Calculated properties

- cubic ordered BaZr0.5Ti0.5O3 (Fm-3m, No. 225): DFT (r2SCAN) unit cell volume (40 atoms) 549.6 Å³
- hexagonal WSnS4 (P-6m2, No. 187): rev-vdW-DF2 conventional cell volume (6 atoms) 120.3 Å³
- monoclinic aluminum orthotantalate (C2/c, No. 15): MACE-MPA-0 (machine-learned potential) (remark: doubtful) volume of the unit cell (Z = 4) 238.7 Å³
- CsKPtH2 (R3m): DFT-PBEsol unit cell volume (hexagonal axes, 15 atoms) 409.6 Å³, volume per atom 27.31 Å³
- cubic Cs2TlRhF6 (Fm-3m, No. 225): LDA+U conventional cell volume (40 atoms) 720.3 Å³
- rock-salt SnAs (Fm-3m): DFT-PBEsol unit cell volume 186.4 Å³, number of formula units Z 4, volume per atom 23.30 Å³
- orthorhombic germanium disulphide (Pna21, No. 33): DFT (r2SCAN) volume of the unit cell 287.6 Å³, number of atoms in the cell 12
- Ga2Ir3Se4 (P21/c): DFT (r2SCAN) conventional cell volume (Z = 4) 660.2 Å³